Crystal	Symmetry	System	Theory	Remark	Net spin moment of the cell [μB]	Largest spin moment on one atom [μB]
Na6O2BrCl	Fm-3m, No. 225	neutral vacancy on the Br sublattice (V_{Br}), 40-atom cell	DFT (PBEsol)	doubtful	0.151	0.002
chalcopyrite copper gallium diselenide	-	Ni substituting for Cu (Ni_{Cu}), 1 in 8	BLYP	-	1.074	0.776
2H-AgCoO2	P63/mmc	Ge substituting for Co, 1 in 8	DFT (PBEsol)	doubtful	0.301	0.046
zirconia	C2/m, No. 12	Y substituting for Zr (Y_{Zr}) (site 2 of 2), 25% Y	DFT (PBE)	-	1	0.226
Cu2GaAlO4	P-3m1, No. 164	neutral Cu on the Ga site (Cu_{Ga}), under -1.2% of biaxial strain in the (0001) plane, 32-atom cell	DFT (PBEsol)	doubtful: the moment doesn't fit the electron count, so bands are partly filled on this k-mesh	1.64	0.697
Ba2CoO4	Pnma, No. 62	neutral O self-interstitial (O_{i}), 28-atom cell	DFT (r2SCAN)	not the ground state	18	2.912